DFT results

Ni5SiAs (P4/mmm) by r2SCAN -> unit cell volume 81.00 Å³, number of formula units Z 1